Q: What does r2SCAN+rVV10 give for La$_2$PdPtSb$_2$ (P3m1)?
A: The volume is 25.1 Å3/atom.

Q: What does HSE give for ordered Al$_{1.5}$Ga$_{0.5}$NAs (Amm2)?
A: The volume is 15.8 Å3/atom.

Q: What does r2SCAN+rVV10 give for Mn(SeO$_4$)$_2$ (C2/m)?
A: The volume is 13.4 Å3/atom.

Q: What does r²SCAN give for ordered LiSrGa$_{0.75}$Al$_{0.25}$N$_2$ (P$\bar{1}$)?
A: The volume is 13.0 Å3/atom.